According to r2SCAN with spin–orbit coupling, mobile electrons in orthorhombic ZrScCuS₄ in Imma (remark: The undoped crystal's own electrons and holes change the coefficient by 10 μV/K or more up to 10¹⁸ per cm³ at 300 K, up to 10¹⁹ at 600 K and up to 10²⁰ at 900 K, and the second set's often at heavier doping and lower temperature too. Those values hang on the gap, and on giving electrons and holes the same relaxation time. r2SCAN usually makes a gap too narrow. HSE06 gives these bands a gap of 0.74 eV) has a S at carrier concentration 1e+18 cm⁻³ and T = 600 K of -31 μV/K, a S at carrier concentration 1e+19 cm⁻³ and T = 600 K of -92 μV/K and a S at carrier concentration 1e+20 cm⁻³ and T = 600 K of -90 μV/K.

At the r2SCAN with spin–orbit coupling level, electrons in AgTaWO6 in R3 shows a S at carrier concentration 1e+18 cm⁻³ and T = 600 K of -733 μV/K, a S at carrier concentration 1e+19 cm⁻³ and T = 600 K of -536 μV/K, a S at carrier concentration 1e+20 cm⁻³ and T = 600 K of -341 μV/K and a S at carrier concentration 1e+21 cm⁻³ and T = 600 K of -158 μV/K.

At the HSE06 with spin–orbit coupling level, mobile holes (h⁺) in cubic ZrCdF₆ in Fm-3m shows a S at carrier concentration 1e+18 cm⁻³ and T = 600 K of 805 μV/K, a S at carrier concentration 1e+19 cm⁻³ and T = 600 K of 606 μV/K, a S at carrier concentration 1e+20 cm⁻³ and T = 600 K of 408 μV/K and a S at carrier concentration 1e+21 cm⁻³ and T = 600 K of 209 μV/K.

According to HSE06 with spin–orbit coupling, holes in scheelite-type BaWO4 in I41/a has a S at carrier concentration 1e+18 cm⁻³ and T = 600 K of 826 μV/K, a S at carrier concentration 1e+19 cm⁻³ and T = 600 K of 627 μV/K, a S at carrier concentration 1e+20 cm⁻³ and T = 600 K of 430 μV/K and a S at carrier concentration 1e+21 cm⁻³ and T = 600 K of 235 μV/K.

At the r2SCAN with spin–orbit coupling level, mobile electrons in monoclinic NH₄BeF₃ in P2₁/c shows a S at carrier concentration 1e+18 cm⁻³ and T = 600 K of -521 μV/K, a S at carrier concentration 1e+19 cm⁻³ and T = 600 K of -324 μV/K and a S at carrier concentration 1e+20 cm⁻³ and T = 600 K of -145 μV/K.

At the r2SCAN with spin–orbit coupling level, mobile electrons in cubic BiRhTi in F-43m (remark: The undoped crystal's own electrons and holes change the coefficient by 10 μV/K or more up to 10¹⁸ per cm³ at 600 K and up to 10¹⁹ at 900 K, and the second set's often at heavier doping and lower temperature too. Those values, of which some even have their sign reversed, hang on the gap, and on giving electrons and holes the same relaxation time) shows a S at carrier concentration 1e+18 cm⁻³ and T = 600 K of -789 μV/K, a S at carrier concentration 1e+19 cm⁻³ and T = 600 K of -623 μV/K, a S at carrier concentration 1e+20 cm⁻³ and T = 600 K of -428 μV/K and a S at carrier concentration 1e+21 cm⁻³ and T = 600 K of -245 μV/K.

According to r2SCAN with spin–orbit coupling, electrons in Sr2GeSe4 in Ama2 has a S at carrier concentration 1e+18 cm⁻³ and T = 600 K of -487 μV/K, a S at carrier concentration 1e+19 cm⁻³ and T = 600 K of -292 μV/K and a S at carrier concentration 1e+20 cm⁻³ and T = 600 K of -121 μV/K.

At the HSE06 with spin–orbit coupling level, mobile electrons in rhombohedral Li₂Si in R-3m shows a S at carrier concentration 1e+18 cm⁻³ and T = 600 K of -5 μV/K, a S at carrier concentration 1e+19 cm⁻³ and T = 600 K of -5 μV/K, a S at carrier concentration 1e+20 cm⁻³ and T = 600 K of -5 μV/K and a S at carrier concentration 1e+21 cm⁻³ and T = 600 K of -4 μV/K.